DFT results

- trigonal ordered SrAl0.5Ga0.5SnH (space group P3m1, no. 156): PBEsol unit cell volume 342.5 Å³, number of atoms in the cell 16, volume per atom 21.41 Å³
- ZrSnSe3 (space group R-3): r2SCAN+rVV10 unit cell volume (hexagonal axes, Z = 6) 822.3 Å³